Simulation summary

MoF3 (R32) by r2SCAN+U -> FM stabilisation energy with both spin configurations on a common structure -42.6 meV per magnetic atom, change in ferromagnetic stabilization energy per 1% increase in volume 1.05 meV per magnetic atom, excess volume ΔV/V of the FM configuration over the antiparallel configuration 1.06 %, local moment size ratio mFM/m_AFM 1.01, relative reduction in EFM − E_AFM at ΔV/V = +1% 2.5 %, energy difference EFM − E_AFM at the same geometry 43 meV per magnetic atom